Computed values

When the (101) surface of Pr4N2Te3 (space group Pnma) (ending in 2 Te over Te, from the bulk band edges) is calculated with r2SCAN+rVV10 (remark: 4f levels left out), the CBM depth below vacuum is 3.4 eV.
When the (001) surface of Ge5Si11 (space group P1) (ending in Ge over Si, Ge and Ge, from the bulk band edges) is calculated with r²SCAN, the CBM depth below vacuum is 4.0 eV.
We ran GGA-PBEsol on a (010) film of AgAlTe2 (~9 Å thick ({110} of the parent cubic lattice), outermost Te replaced by S) and found that its CBM depth below vacuum is 4.4 eV.
We ran HSE on the (100) surface of triclinic C7H7KO6S (space group P-1) (H2O2-terminated, with 2 H beneath, from the bulk band edges) and found that its CBM depth below vacuum is 3.0 eV.